{"compound": "YFeSbO₆", "space_group": "#5", "method": "r²SCAN", "free path beyond which half of the heat is carried at 300 K by the Boltzmann equation in r2SCAN [nm]": 34.8, "share of the heat-carrying phonons' scattering that is by four-phonon collisions at 300 K by the Boltzmann equation in r2SCAN [%]": 3.1}
{"compound": "BeZnGe₂As₄", "space_group": "#121", "method": "r2SCAN+rVV10", "free path beyond which half of the heat is carried at 300 K by the Boltzmann equation in r2SCAN [nm]": 262.4, "share of the heat-carrying phonons' scattering that is by four-phonon collisions at 300 K by the Boltzmann equation in r2SCAN [%]": 7.8, "rise in the lattice thermal conductivity in r2SCAN with dispersion forces at 300 K with one isotope of each element [%]": 5.4}